Simulation summary

DFT (PBEsol) run on CoRhTa (space group C2/m, No. 12) finished: unit-cell volume (Z = 4) = 163.0 Å³
PET-OMat-S (machine-learned potential) run on AuBr5Li4 (space group R3m, No. 160) finished: unit-cell volume (hexagonal axes, Z = 3) = 801.6 Å³, volume per atom = 26.72 Å³
DFT (PBEsol) run on AlGa2InP4 (space group P-42m, No. 111) finished: unit-cell volume = 171.1 Å³, number of formula units Z = 1, volume per atom = 21.39 Å³
r²SCAN+D3(BJ)-ATM run on anti-Ruddlesden–Popper Bi2Ca4O finished: unit-cell volume (14 atoms) = 364.6 Å³
SG4 run on Br4CsRb (space group C2/m, No. 12) finished: unit-cell volume = 1055 Å³, number of formula units Z = 4
LDA+SOC run on Hf2Ir6NbSc3 (space group Cmmm, No. 65) finished: unit-cell volume (Z = 2) = 385.2 Å³
DFT (LDA) run on MgCdO2 (space group P4/mmm) finished: unit-cell volume = 44.92 Å³, number of formula units Z = 1
DFT (r2SCAN) run on Cu5GaO4 (space group P4/mmm) finished: unit-cell volume (Z = 1) = 110.4 Å³
DFT (r2SCAN) run on BaGe2O6Sr (space group Fm-3m, No. 225) finished: unit-cell volume = 462.4 Å³, number of formula units Z = 4, volume per atom = 11.56 Å³
DFT (r2SCAN) run on ZrPdZn2 (space group Cmcm) finished: unit-cell volume = 262.7 Å³, number of formula units Z = 4
DFT (PBEsol) run on KBiSn2O6 (space group Amm2) finished: unit-cell volume = 273.7 Å³, number of formula units Z = 2
DFT (r2SCAN) run on FeNb4Te4 (space group P4/mcc, No. 124) finished: unit-cell volume = 561.4 Å³, number of formula units Z = 2, volume per atom = 31.19 Å³
PET-OMAD-S+D3(BJ) (machine-learned potential) run on YZnAsS (space group R-3m) finished: unit-cell volume (hexagonal axes) = 490.9 Å³, number of formula units Z = 6
DFT (r2SCAN) run on AlAu2Bi (space group R-3m, No. 166) finished: unit-cell volume (hexagonal axes, Z = 3) = 256.9 Å³, volume per atom = 21.41 Å³
DFT (r2SCAN) run on SrSnSeO6 (space group P312) finished: unit-cell volume (Z = 1) = 123.2 Å³
DFT (PBEsol) run on BiFeO3 (space group R3c, No. 161) (remark: not the ground state) finished: unit-cell volume (hexagonal axes, 30 atoms) = 344.8 Å³
SevenNet-0+D3(BJ) (machine-learned potential) run on Li2S2Sr (space group I4_1/amd, No. 141) finished: unit-cell volume = 437.4 Å³, number of atoms in the cell = 20
optB86b-vdW run on WFe2Al (space group I4/mmm) finished: unit-cell volume = 98.99 Å³, number of atoms in the cell = 8
r²SCAN+SOC run on TaW3CN3 (space group Pmm2) finished: unit-cell volume = 82.93 Å³, number of formula units Z = 1, volume per atom = 10.37 Å³
DFT (r2SCAN) run on Rb2CaHf11N16 (space group P21/c) finished: unit-cell volume (60 atoms) = 910.2 Å³, volume per atom = 15.17 Å³
DFT (r2SCAN) run on B12Ce8Re13 (space group R-3m, No. 166) finished: unit-cell volume (hexagonal axes) = 1418 Å³, number of formula units Z = 3
DFT (r2SCAN) run on N4Nb2TaV (space group P3m1, No. 156) finished: unit-cell volume = 82.41 Å³, number of formula units Z = 1
vdW-DF2 run on As2Ga5P3 (space group R3m, No. 160) finished: unit-cell volume (hexagonal axes) = 722.0 Å³, number of atoms in the cell = 30, volume per atom = 24.07 Å³
DFT (r2SCAN) run on AgNSr2 (space group Cmcm, No. 63) finished: unit-cell volume = 387.4 Å³, number of atoms in the cell = 16